Computed values

Experimentally, NiO (Fm-3m) has a refractive index of 2.33 (298 K, in the visible) and a size of the birefringence of 0.003 (at 590 nm, thin layer, single antiferromagnetic domain below Néel temperature, optic axis [111], approximate). When NiO (space group Fm-3m) (on the r2SCAN+rVV10 structure) is calculated with hybrid DFT (HSE06) (remark: on the structure from r²SCAN+rVV10, of the electrons alone, at long wavelengths), the refractive index is 2.26 and the linear birefringence is 0.000.